First-principles data

* RbAgI2 (P-3m1): PET-MAD-S 1.6 (machine-learned potential) conventional cell volume 148.7 Å³, number of atoms in the cell 4
* Ba2SnS4 (Pnma): r2SCAN unit-cell volume (Z = 4) 836.9 Å³